Computed values

DFT-r2SCAN gives ordered MgPdIn₀.₅Ga₀.₅ (Pmc2₁) a spectral width of the hyperbolic regime of 0.00 eV and an avg. Im ε_inter for λ from 800 to 2500 nm of 43.
DFT-r2SCAN gives Y5In2Ga (Pbam) a spectral width of the hyperbolic regime of 0.00 eV and an avg. Im ε_inter for λ from 800 to 2500 nm of 35.
DFT-r2SCAN predicts that the V-Co-Zn compound V₂Co₉Zn (P4/mmm) has a spectral width of the hyperbolic regime of 0.00 eV and an avg. Im ε_inter for λ from 800 to 2500 nm of 54.
DFT-r2SCAN gives the Sr-Mg-Pt-Ga compound SrMgPt₂Ga₄ (Amm2) a spectral width of the hyperbolic regime of 0.00 eV and an avg. Im ε_inter for λ from 800 to 2500 nm of 40.
DFT-r2SCAN predicts that the Sr-Pd-Zn compound SrPdZn₄ (Pmma) has a spectral width of the hyperbolic regime of 0.00 eV and an avg. Im ε_inter for λ from 800 to 2500 nm of 44.
DFT-r2SCAN gives the Cu-Al compound Cu₅Al (C2/m) a spectral width of the hyperbolic regime of 0.00 eV and an avg. Im ε_inter for λ from 800 to 2500 nm of 14.
DFT-r2SCAN predicts that the Sr-Zn-Ga compound SrZn₂Ga₂ (I4/mmm) has a spectral width of the hyperbolic regime of 0.00 eV and an avg. Im ε_inter for λ from 800 to 2500 nm of 23.
DFT-r2SCAN gives the Mg-Ir compound Mg₆Ir (Cmcm) a spectral width of the hyperbolic regime of 0.00 eV and an avg. Im ε_inter for λ from 800 to 2500 nm of 45.
DFT-r2SCAN gives the Nb-Mo-Ru compound Nb₆Mo₅Ru (Immm) a spectral width of the hyperbolic regime of 0.00 eV and an avg. Im ε_inter for λ from 800 to 2500 nm of 41.
DFT-r2SCAN gives the Ag-Zn-In compound AgZnIn₄ (P4/mmm) a spectral width of the hyperbolic regime of 0.00 eV and an avg. Im ε_inter for λ from 800 to 2500 nm of 48.
DFT-r2SCAN gives the Ca-Ag-Ga compound Ca₂AgGa (Amm2) a spectral width of the hyperbolic regime of 0.00 eV and an avg. Im ε_inter for λ from 800 to 2500 nm of 26.
DFT-r2SCAN predicts that Pd5AuAl3 (P63/mcm) has a spectral width of the hyperbolic regime of 0.00 eV and an avg. Im ε_inter for λ from 800 to 2500 nm of 34.
DFT-r2SCAN gives the Y-Mg-Rh-Ag compound Y₃Mg₃Rh₂Ag (P6̄2m) a spectral width of the hyperbolic regime of 0.00 eV and an avg. Im ε_inter for λ from 800 to 2500 nm of 44.
DFT-r2SCAN predicts that the Mg-In-Sn compound MgIn₂Sn (P4mm) has a spectral width of the hyperbolic regime of 0.00 eV and an avg. Im ε_inter for λ from 800 to 2500 nm of 79.
DFT-r2SCAN gives calcium gold antimonide (Ca₂Au₃Sb) (Fmmm) a spectral width of the hyperbolic regime of 0.07 eV and an avg. Im ε_inter for λ from 800 to 2500 nm of 24.
DFT-r2SCAN predicts that Sc3Au4Zn2Ga2 (P-3m1) has a spectral width of the hyperbolic regime of 0.00 eV and an avg. Im ε_inter for λ from 800 to 2500 nm of 40.
DFT-r2SCAN predicts that titanium nickel nitride (Ti₆Ni₂N) (C2/m) has a spectral width of the hyperbolic regime of 0.00 eV and an avg. Im ε_inter for λ from 800 to 2500 nm of 44.
DFT-r2SCAN gives the Ba-Pd-Ga compound Ba₂Pd₂Ga (Immm) a spectral width of the hyperbolic regime of 0.00 eV and an avg. Im ε_inter for λ from 800 to 2500 nm of 32.
DFT-r2SCAN gives strontium palladium zinc germanide (Sr₂Pd₄Zn₃Ge) (P4̄m2) a spectral width of the hyperbolic regime of 0.00 eV and an avg. Im ε_inter for λ from 800 to 2500 nm of 40.
DFT-r2SCAN gives Hf2Cu (C2/m) a spectral width of the hyperbolic regime of 0.00 eV and an avg. Im ε_inter for λ from 800 to 2500 nm of 40.
DFT-r2SCAN predicts that SrAu2Sn2 (P21/m) has a spectral width of the hyperbolic regime of 0.00 eV and an avg. Im ε_inter for λ from 800 to 2500 nm of 28.
DFT-r2SCAN gives zirconium molybdenum silicide (Zr₂Mo₃Si₄) (P2₁/c) a spectral width of the hyperbolic regime of 0.00 eV and an avg. Im ε_inter for λ from 800 to 2500 nm of 43.
r²SCAN+rVV10 gives platinum rhodium sulfide (Pt₂RhS₆) (C2/m) a spectral width of the hyperbolic regime of 0.00 eV and an avg. Im ε_inter for λ from 800 to 2500 nm of 10.
DFT-r2SCAN gives the Rh-Pd-Al compound RhPd₄Al₅ (P4/mmm) a spectral width of the hyperbolic regime of 0.00 eV and an avg. Im ε_inter for λ from 800 to 2500 nm of 16.
DFT-r2SCAN gives BaAuGa3 (Cmcm) a spectral width of the hyperbolic regime of 0.00 eV and an avg. Im ε_inter for λ from 800 to 2500 nm of 33.
DFT-r2SCAN gives the La-Ni-Ga compound LaNi₆Ga₄ (P6̄m2) a spectral width of the hyperbolic regime of 0.00 eV and an avg. Im ε_inter for λ from 800 to 2500 nm of 42.
DFT-r2SCAN predicts that the Sc-Cu-Al compound Sc₅Cu₂Al₄ (Pbam) has a spectral width of the hyperbolic regime of 0.00 eV and an avg. Im ε_inter for λ from 800 to 2500 nm of 36.
DFT-r2SCAN gives the Ti-V-Mo-Rh compound TiVMoRh (P4mm) a spectral width of the hyperbolic regime of 0.00 eV and an avg. Im ε_inter for λ from 800 to 2500 nm of 64.
DFT-r2SCAN gives SrRuIrSn2 (P4/nmm) a spectral width of the hyperbolic regime of 0.00 eV and an avg. Im ε_inter for λ from 800 to 2500 nm of 31.
DFT-r2SCAN gives Pd2SnTe (P-6m2) a spectral width of the hyperbolic regime of 0.00 eV and an avg. Im ε_inter for λ from 800 to 2500 nm of 31.
DFT-r2SCAN predicts that the Fe-Co compound FeCo₇ (P4/mmm) has a spectral width of the hyperbolic regime of 0.00 eV and an avg. Im ε_inter for λ from 800 to 2500 nm of 31.
DFT-r2SCAN gives barium palladium oxide (Ba₄Pd₂O) (I4/mmm) a spectral width of the hyperbolic regime of 0.03 eV and an avg. Im ε_inter for λ from 800 to 2500 nm of 14.